DFT results

We ran phonons alone in r2SCAN, at 300 K on cubic praseodymium dihydride and found that its r2SCAN electron mean free path at 300 K is 7.8 nm.
We ran phonons alone in r2SCAN, at 300 K on BaCo2Al9 (P6/mmm) and found that its r2SCAN electron mean free path at 300 K is 24.5 nm.